First-principles data

Task: estimate the r2SCAN result for Zr3RhGa3 (Cmcm).
Answer: electric field gradient Vzz at Rh 4.43 ×10²¹ V/m² and rhodium electric field gradient (EFG) asymmetry parameter 0.77

Task: estimate the r2SCAN result for RhMnTaTi (P4mm, tetragonal).
Answer: electric field gradient Vzz at Ti -0.46 ×10²¹ V/m², titanium electric field gradient (EFG) asymmetry parameter 0.00, size of the Ti NMR quadrupolar coupling CQ 2.76 MHz, Ti NQR frequency ν_NQR (highest line) 0.590 MHz, electric field gradient Vzz at Ta 2.84 ×10²¹ V/m² and tantalum electric field gradient (EFG) asymmetry parameter 0.00

Task: estimate the r2SCAN result for BiPd2Sc5 (I4/mcm, tetragonal).
Answer: electric field gradient Vzz at Pd 7.73 ×10²¹ V/m², palladium electric field gradient (EFG) asymmetry parameter 0.32, size of the Pd NMR quadrupolar coupling CQ 123 MHz, Pd NQR frequency ν_NQR (highest line) 36.3 MHz, electric field gradient Vzz at Bi 4.51 ×10²¹ V/m² and bismuth electric field gradient (EFG) asymmetry parameter 0.00

Q: What does r2SCAN+rVV10 give for SnPb2CaSe4 (P2/m, monoclinic)?
A: The electric field gradient Vzz at Ca is 0.24 ×10²¹ V/m², the calcium electric field gradient (EFG) asymmetry parameter is 0.07, the size of the Ca NMR quadrupolar coupling CQ is 0.241 MHz, the Ca NQR frequency ν_NQR (highest line) is 0.052 MHz, the electric field gradient Vzz at Sn is 0.63 ×10²¹ V/m² and the tin electric field gradient (EFG) asymmetry parameter is 0.14.

Task: estimate the r2SCAN result for Cr2CaP2 (I4/mmm, tetragonal).
Answer: electric field gradient Vzz at Ca -1.14 ×10²¹ V/m², calcium electric field gradient (EFG) asymmetry parameter 0.00, size of the Ca NMR quadrupolar coupling CQ 1.13 MHz, Ca NQR frequency ν_NQR (highest line) 0.241 MHz, electric field gradient Vzz at Cr 3.23 ×10²¹ V/m² and chromium electric field gradient (EFG) asymmetry parameter 0.00

Task: estimate the r2SCAN+U result for KFeBP2O9H (P21/c, monoclinic).
Answer: electric field gradient Vzz at K -1.19 ×10²¹ V/m², potassium electric field gradient (EFG) asymmetry parameter 0.60, size of the K NMR quadrupolar coupling CQ 1.73 MHz, K NQR frequency ν_NQR (highest line) 0.916 MHz, electric field gradient Vzz at Fe 2.36 ×10²¹ V/m² and iron electric field gradient (EFG) asymmetry parameter 0.86

Task: estimate the r2SCAN result for GaSc5 (Cm, monoclinic).
Answer: electric field gradient Vzz at Ga 11.6 ×10²¹ V/m², gallium electric field gradient (EFG) asymmetry parameter 0.46, size of the Ga NMR quadrupolar coupling CQ 47.8 MHz and Ga NQR frequency ν_NQR (highest line) 24.7 MHz

Q: What does r2SCAN give for In4Ru (Im-3m, cubic)?
A: The electric field gradient Vzz at Ru is 0.00 ×10²¹ V/m², the electric field gradient Vzz at In is -25.4 ×10²¹ V/m², the indium electric field gradient (EFG) asymmetry parameter is 0.00, the size of the In NMR quadrupolar coupling CQ is 474 MHz and the In NQR frequency ν_NQR (highest line) is 78.9 MHz.

Q: What does r2SCAN give for Al10Ba3GeO20 (C2/m, monoclinic)?
A: The electric field gradient Vzz at Ge is -5.02 ×10²¹ V/m², the germanium electric field gradient (EFG) asymmetry parameter is 0.22, the size of the Ge NMR quadrupolar coupling CQ is 23.8 MHz and the Ge NQR frequency ν_NQR (highest line) is 3.95 MHz.

Task: estimate the r2SCAN+rVV10 result for BiPoCl (P3m1, trigonal).
Answer: electric field gradient Vzz at Cl 0.30 ×10²¹ V/m², chlorine electric field gradient (EFG) asymmetry parameter 0.00, size of the Cl NMR quadrupolar coupling CQ 0.596 MHz and Cl NQR frequency ν_NQR (highest line) 0.298 MHz

Q: What does r2SCAN+U give for CoPtSnO6 (P42nm)?
A: The electric field gradient Vzz at Co is 17.8 ×10²¹ V/m², the cobalt electric field gradient (EFG) asymmetry parameter is 0.10, the size of the Co NMR quadrupolar coupling CQ is 181 MHz, the Co NQR frequency ν_NQR (highest line) is 38.6 MHz, the electric field gradient Vzz at Sn is 8.06 ×10²¹ V/m² and the tin electric field gradient (EFG) asymmetry parameter is 0.31.

Q: What does r2SCAN+rVV10 give for FeLa2C (Immm, orthorhombic)?
A: The electric field gradient Vzz at C is -1.68 ×10²¹ V/m² and the carbon electric field gradient (EFG) asymmetry parameter is 0.14.

Task: estimate the r2SCAN result for V12Ga3Al (Pmmm).
Answer: electric field gradient Vzz at Al 0.61 ×10²¹ V/m², aluminum electric field gradient (EFG) asymmetry parameter 0.44, size of the Al NMR quadrupolar coupling CQ 2.17 MHz and Al NQR frequency ν_NQR (highest line) 0.629 MHz

Task: estimate the r2SCAN result for Sc2Rh4Ir2B (I4/mmm).
Answer: electric field gradient Vzz at Sc 0.82 ×10²¹ V/m², scandium electric field gradient (EFG) asymmetry parameter 0.00, size of the Sc NMR quadrupolar coupling CQ 4.35 MHz, Sc NQR frequency ν_NQR (highest line) 0.933 MHz, electric field gradient Vzz at Rh -3.99 ×10²¹ V/m² and rhodium electric field gradient (EFG) asymmetry parameter 0.56

Task: estimate the r2SCAN result for Pd4Mg4Ba3 (Immm, orthorhombic).
Answer: electric field gradient Vzz at Mg 0.40 ×10²¹ V/m², magnesium electric field gradient (EFG) asymmetry parameter 0.86, size of the Mg NMR quadrupolar coupling CQ 1.91 MHz and Mg NQR frequency ν_NQR (highest line) 0.516 MHz

Task: estimate the r2SCAN+U result for AcCoRhO6 (P312).
Answer: electric field gradient Vzz at Co 0.186 ×10²¹ V/m², cobalt electric field gradient (EFG) asymmetry parameter 0.00, size of the Co NMR quadrupolar coupling CQ 1.89 MHz, Co NQR frequency ν_NQR (highest line) 0.405 MHz, electric field gradient Vzz at Rh 4.66 ×10²¹ V/m² and rhodium electric field gradient (EFG) asymmetry parameter 0.00

Task: estimate the r2SCAN result for AlAu4Ag2Ca (R-3m, rhombohedral).
Answer: electric field gradient Vzz at Al -1.85 ×10²¹ V/m², aluminum electric field gradient (EFG) asymmetry parameter 0.00, size of the Al NMR quadrupolar coupling CQ 6.55 MHz and Al NQR frequency ν_NQR (highest line) 1.96 MHz

Task: estimate the r2SCAN result for In2RuLa5 (Pbam, orthorhombic).
Answer: electric field gradient Vzz at Ru 14.2 ×10²¹ V/m², ruthenium electric field gradient (EFG) asymmetry parameter 0.68, size of the Ru NMR quadrupolar coupling CQ 158 MHz, Ru NQR frequency ν_NQR (highest line) 44.2 MHz, electric field gradient Vzz at In -5.20 ×10²¹ V/m² and indium electric field gradient (EFG) asymmetry parameter 0.68

Q: What does r2SCAN give for La4AsN2 (Cmcm, orthorhombic)?
A: The electric field gradient Vzz at As is -4.87 ×10²¹ V/m², the arsenic electric field gradient (EFG) asymmetry parameter is 0.07, the size of the As NMR quadrupolar coupling CQ is 36.6 MHz, the As NQR frequency ν_NQR (highest line) is 18.3 MHz and the electric field gradient Vzz at N is -1.55 ×10²¹ V/m².

Q: What does r2SCAN give for GaZn2Rh (P63/mmc, hexagonal)?
A: The electric field gradient Vzz at Ga is 15.4 ×10²¹ V/m², the gallium electric field gradient (EFG) asymmetry parameter is 0.00, the size of the Ga NMR quadrupolar coupling CQ is 63.8 MHz and the Ga NQR frequency ν_NQR (highest line) is 31.9 MHz.

Q: What does r2SCAN give for Sn4CuNi (P4/mmm, tetragonal)?
A: The electric field gradient Vzz at Ni is -0.66 ×10²¹ V/m², the nickel electric field gradient (EFG) asymmetry parameter is 0.00, the size of the Ni NMR quadrupolar coupling CQ is 2.59 MHz, the Ni NQR frequency ν_NQR (highest line) is 1.30 MHz, the electric field gradient Vzz at Cu is 0.10 ×10²¹ V/m² and the copper electric field gradient (EFG) asymmetry parameter is 0.00.

Q: What does r2SCAN+rVV10 give for HfAgCl6 (C2/m, monoclinic)?
A: The electric field gradient Vzz at Ag is -3.77 ×10²¹ V/m², the silver electric field gradient (EFG) asymmetry parameter is 0.17, the electric field gradient Vzz at Hf is -23.9 ×10²¹ V/m², the hafnium electric field gradient (EFG) asymmetry parameter is 0.13, the size of the Hf NMR quadrupolar coupling CQ is 1948 MHz and the Hf NQR frequency ν_NQR (highest line) is 417 MHz.

Task: estimate the r2SCAN result for SnAuAg5 (C2/c, monoclinic).
Answer: electric field gradient Vzz at Sn 19.2 ×10²¹ V/m² and tin electric field gradient (EFG) asymmetry parameter 0.27

Task: estimate the r2SCAN+U result for AlCoLi2O4 (C2/m, monoclinic).
Answer: electric field gradient Vzz at Li 0.02 ×10²¹ V/m², lithium electric field gradient (EFG) asymmetry parameter 0.15, size of the Li NMR quadrupolar coupling CQ 0.019 MHz, Li NQR frequency ν_NQR (highest line) 0.010 MHz, electric field gradient Vzz at Co -1.26 ×10²¹ V/m² and cobalt electric field gradient (EFG) asymmetry parameter 0.39